{"formula": "BiInF₄", "sg": "#15", "xc": "HSE06", "unit-cell volume [Å³]": 514.8, "number of atoms in the cell": 24}
{"formula": "V₃GaO₈", "sg": "#8", "xc": "r2SCANh", "volume of the conventional unit cell (Z = 2) [Å³]": 270.4}
{"formula": "LaZnGa", "sg": "#187", "xc": "PBEsol", "volume of the conventional unit cell (Z = 1) [Å³]": 66.89}
{"formula": "Tm₃Mg₅Ir₈", "sg": "#221", "xc": "r²SCAN", "unit-cell volume (16 atoms) [Å³]": 261.4, "volume per atom [Å³]": 16.34}
{"formula": "La₂Y₆AgAu₃", "sg": "#107", "xc": "r²SCAN", "cell volume V [Å³]": 660.1, "number of formula units Z": 2}
{"formula": "MgY3C", "sg": "Pm-3m", "xc": "HSE06", "unit cell volume [Å³]": 124.5, "number of formula units Z": 1}
{"formula": "Ga₂Al₄PAs₅", "sg": "#8", "xc": "MACE-MPA-0 (machine-learned potential)", "unit cell volume [Å³]": 555.1, "number of atoms in the cell": 24}
{"formula": "CaCu₃Si₃GeO₁₂", "sg": "#148", "xc": "B3LYP", "volume of the conventional unit cell (hexagonal axes, Z = 3) [Å³]": 527.8}
{"formula": "Be₂Ge₂AsP₃", "sg": "#5", "xc": "r²SCAN", "volume of the unit cell (16 atoms) [Å³]": 288.3, "volume per atom [Å³]": 18.02}
{"formula": "SrCu₃Zn₂", "sg": "#191", "xc": "r²SCAN", "unit cell volume (6 atoms) [Å³]": 99.72, "volume per atom [Å³]": 16.62}
{"formula": "PtS₂", "sg": "#164", "xc": "PET-OMat-S+D3(BJ) (machine-learned potential)", "volume of the conventional unit cell (Z = 1) [Å³]": 51.75}
{"formula": "Ag2PbSnS5", "sg": "P3m1", "xc": "rev-vdW-DF2", "volume of the conventional unit cell [Å³]": 189.5, "number of atoms in the cell": 9}
{"formula": "zincblende Si₀.₅Ge₀.₅", "sg": "#216", "xc": "GFN1-xTB (tight binding)", "cell volume (8 atoms) [Å³]": 185.2}
{"formula": "GeSi2", "sg": "Cm", "xc": "GFN1-xTB (tight binding)", "unit cell volume [Å³]": 544.6, "number of formula units Z": 8}
{"formula": "KLaO₂", "sg": "#166", "xc": "PBE+D3", "volume of the unit cell (hexagonal axes) [Å³]": 223.1, "number of formula units Z": 3}
{"formula": "NaCrTcO₄", "sg": "#6", "xc": "r2SCAN+U", "unit-cell volume [Å³]": 170.0, "number of formula units Z": 2, "volume per atom [Å³]": 12.14}